Computed values

P42/mnm TaO2(100) on Pnma Ca2SiO4(010) by r2SCAN+rVV10 (remark: this method failed a lab check: work of separation) -> W_sep 1.87 J/m^2
Pr₅Si₂O₈(SeO₃)₃F in P-1, substitutional S impurity at the F site (SF) by r2SCAN with HSE06 band edges (remark: further charges may be stable; 4f levels left out) -> ε(3+/2+) − Ev 1.57 eV, Ec − ε(3+/2+) 4.02 eV, ε(2+/1+) − Ev 1.78 eV, Ec − ε(2+/1+) 3.80 eV, ε(1+/1−) − Ev 2.34 eV, Ec − ε(1+/1−) 3.25 eV
ZnNi₁₇Se₂O₂₄ in R-3m, temperature: 300 by Boltzmann equation in PET-OMat, on a structure that the potential relaxed and DFT didn't -> average κL at 300 K (MLIP, BTE) 5.86 W m-1 K-1, κL along the highest-κL direction (BTE, MLIP, 300 K) 6.98 W m-1 K-1, lowest principal lattice thermal conductivity (LTC) at 300 K from a phonon BTE calculation with a machine learning potential (MLP) 3.61 W m-1 K-1, lattice thermal conductivity anisotropy ratio κ_max/κ_min at 300 K (BTE, machine-learned potential) 1.94, mean lattice contribution to the thermal conductivity at 300 K with all elements monoisotopic (Boltzmann equation, machine-learnt potential) 5.98 W m-1 K-1, mean relative phonon linewidth at 300 K (BTE, machine-learning potential) 2.12 %
Al₂(B₃O₇)(OH) in Pnma, (0 1 1) slab, outermost layer Al, subsurface H by r²SCAN -> outward relaxation of surface Al atoms relative to the slab center -1.11 Å